1. Mg(0001) on Ta-ended Ta2B(001) (CuAl2 structure): r2SCAN+rVV10 work of separation 2.64 J/m², work of adhesion (at most twice the metal's surface energy) 1.33 J/m², contact angle 0 degrees, spacing 2.54 Å
2. cubic CoSi (100)/tetragonal Ba2HfS4 (001) junction: r2SCAN+rVV10 (remark: this method failed a lab check: work of separation) work of separation 0.99 J/m²
3. ferroelectric orthorhombic ZrO2 (100)/scheelite-type ZrGeO4 (001) junction: r2SCAN+rVV10 work of separation 3.08 J/m², shortest distance across 2.14 Å, interface dipole 0.06 eV
4. TiSi2 (010) [Fddd]/α-SnWO4 (010) junction: r2SCAN+rVV10 (remark: this method failed a lab check: work of separation) work of separation 1.12 J/m²
5. orthorhombic Cu3Sn (021)/rhombohedral Bi2Te3 (0001) junction: r2SCAN+rVV10 (remark: this method failed a lab check: work of separation) work of separation 0.55 J/m²
6. layered LiNbO2 (0001)/trigonal SnS2 (0001) junction: r2SCAN+rVV10 work of separation 0.841 J/m², shortest distance across 2.41 Å, interface dipole -3.69 eV
7. I-42d CuInS2(101) on I-42d AgGaS2(101): r2SCAN+rVV10 work of separation 1.26 J/m², shortest distance across 2.30 Å, interface dipole -0.13 eV
8. rock-salt KF (100)/rhombohedral GeTe (11-20) junction: r2SCAN+rVV10 work of separation 0.19 J/m², shortest distance across 3.48 Å, interface dipole -0.47 eV
9. P21/c XeF4(11-1) on P63mc CdSe(10-10): r2SCAN+rVV10 work of separation 0.23 J/m², shortest distance across 2.50 Å, interface dipole -0.23 eV
10. tetragonal CuAl2 (110)/hexagonal MoTe2 (0001) junction: r2SCAN+rVV10 (remark: this method failed a lab check: work of separation) work of separation 0.52 J/m²
11. tetragonal ZnGa2S4 (100)/monoclinic TaON (100) junction: r2SCAN+rVV10 work of separation 0.770 J/m², shortest distance across 1.82 Å, interface dipole 0.625 eV
12. thortveitite-type Sc2Si2O7 (110) covered by Ir (111): r2SCAN+rVV10 (remark: this method failed a lab check: a work of adhesion's change between two substrates) work of separation 0.95 J/m², work of adhesion (at most twice the metal's surface energy) 0.95 J/m², contact angle 132 degrees
13. half-Heusler VFeSb (110)/ferroelectric orthorhombic ZrO2 (110) junction: r2SCAN+rVV10 work of separation 1.71 J/m², shortest distance across 1.73 Å, interface dipole 1.34 eV
14. cubic BAs (111)B/trigonal BiPO4 (0001) junction: r2SCAN+rVV10 work of separation 1.23 J/m², shortest distance across 1.40 Å, interface dipole 1.58 eV
15. orthorhombic MoP2 (010)/cubic MgSe2 (100) junction: r2SCAN+rVV10 (remark: this method failed a lab check: work of separation) work of separation 0.415 J/m²
16. Fm-3m Pt(111) on R-3m Bi2Se3(0001): r2SCAN+rVV10 (remark: this method failed a lab check: work of separation) work of separation 1.15 J/m²
17. tetragonal AlInP2 (100) [zincblende (110)]/tetragonal GeO2 (110) junction: r2SCAN+rVV10 work of separation 1.05 J/m², shortest distance across 1.72 Å, interface dipole -1.15 eV
18. Fm-3m LuN(100) on C2/m Lu2Si2O7(110): r2SCAN+rVV10 work of separation 1.51 J/m², shortest distance across 2.21 Å, interface dipole -0.559 eV
19. hexagonal TaB2 (0001)/orthorhombic BiVO4 (010) junction: r2SCAN+rVV10 (remark: this method failed a lab check: work of separation) work of separation 2.71 J/m²
20. orthorhombic Mo2C (010)/hexagonal Ru (0001) junction: r2SCAN+rVV10 work of separation 5.04 J/m², shortest distance across 2.06 Å
21. bilayer of Bi2SeS2: r2SCAN+rVV10 (remark: this method failed a lab check: work of separation) work of separation 0.272 J/m²
22. cubic VN (100)/cubic AlAs (100) junction: r2SCAN+rVV10 (remark: this method failed a lab check: work of separation) work of separation 1.37 J/m²
23. tetragonal AgYTe2 (001)/monoclinic LaNbO4 (110) junction: r2SCAN+rVV10 work of separation 0.539 J/m², shortest distance across 2.14 Å, interface dipole 1.08 eV
24. Mo-terminated rhombohedral MoB2-type MoB2 (0001) covered by Sn (100): r2SCAN+rVV10 work of separation 3.19 J/m², work of adhesion (at most twice the metal's surface energy) 1.19 J/m², contact angle 0 degrees, spacing 2.29 Å
25. monoclinic Zn2V2O7 (021)/cubic ZnS (110) junction: r2SCAN+rVV10 work of separation 0.64 J/m², shortest distance across 2.03 Å, interface dipole 0.21 eV
26. hexagonal MoTe2 (0001)/orthorhombic ThS2 (001) junction, lattice match 2: r2SCAN+rVV10 work of separation 0.363 J/m², shortest distance across 3.30 Å, interface dipole -0.294 eV
27. orthorhombic YGe (001)/tetragonal Nb4N5 (100) junction: r2SCAN+rVV10 work of separation 1.81 J/m², shortest distance across 1.98 Å, contact potential -1.30 eV
28. TiSi2 (010) (C49 type) covered by Au (001): r2SCAN+rVV10 work of separation 2.79 J/m², work of adhesion (at most twice the metal's surface energy) 2.79 J/m², contact angle 2 degrees, spacing 1.66 Å
29. monoclinic Bi2O3 (010)/trigonal Te (10-10) junction: r2SCAN+rVV10 work of separation 0.33 J/m², shortest distance across 2.38 Å, interface dipole -0.56 eV
30. bilayer of TaRhTe4: r2SCAN+rVV10 (remark: this method failed a lab check: work of separation) work of separation 0.358 J/m²
31. cubic MgTe2 (100)/tetragonal SrO2 (001) junction: r2SCAN+rVV10 work of separation 0.32 J/m², shortest distance across 3.15 Å, interface dipole 0.34 eV
32. R-3m KPrO2(0001) on P63/mmc MoSe2(0001): r2SCAN+rVV10 work of separation 0.247 J/m², shortest distance across 3.28 Å, interface dipole -2.09 eV